Computed values

| crystal | symmetry | functional | O vacancy migration barrier along the lowest-energy path [eV] |
|---|---|---|---|
| Ca₆VO₈ | Fm-3m, no. 225 | r2SCAN (on a learned potential's structures, which DFT didn't relax again where its forces were small, with any size correction from that potential's own relaxations) | 1.70 |